DFT results

Compound; Space group; Method; Crystal density [g cm⁻³]; Formation energy with respect to competing phases [meV per atom]; Electronic DOS g(EF) [per eV per atom]
PrPt₃Si; P4mm; PBE; 13.34; -70; 0.53